DFT results

DFT (PBE) gives GdEuO2Cl (C2/m) a unit cell volume (20 atoms) of 383.2 Å³. r2SCAN+U predicts that CrBiO3 (P-1) has a unit cell volume (Z = 4) of 273.6 Å³. PET-OMAD-S (machine-learned potential) predicts that CdZnSe2 (P3m1) has a conventional cell volume of 100.8 Å³, a number of formula units Z of 1 and a volume per atom of 25.19 Å³. r2SCAN+rVV10 predicts that TiGeTe6 (C2/m) has a unit cell volume (32 atoms) of 996.2 Å³. r2SCAN meta-GGA gives PbAs2O6 (P63/mcm) a unit cell volume (Z = 2) of 228.8 Å³ and a volume per atom of 12.71 Å³. rSCAN gives CoFe (R-3m) (remark: doubtful: it relaxed to a cell whose proportions differ from the given one's by over 8%) a unit cell volume (hexagonal axes) of 68.83 Å³, a number of formula units Z of 3 and a volume per atom of 11.47 Å³. r2SCAN meta-GGA gives ScIrSi (Pnma) a unit cell volume of 190.9 Å³, a number of atoms in the cell of 12 and a volume per atom of 15.91 Å³. r2SCAN meta-GGA gives Ta2WRu (P4/mmm) a volume of the conventional unit cell (Z = 1) of 65.04 Å³. rigid-ion Morse (force field) predicts that Sn2CaBaO6 (P4/mmm) has a unit cell volume of 134.9 Å³ and a number of formula units Z of 1. HSE06 hybrid DFT predicts that Mo2TaN (C2/m) has a cell volume V (8 atoms) of 106.6 Å³. r2SCAN+rVV10 predicts that AlBiSe2 (C2/c) has a unit-cell volume (Z = 4) of 397.8 Å³. rVV10 gives BiSnCu (I4mm) a unit-cell volume (6 atoms) of 146.8 Å³ and a volume per atom of 24.46 Å³.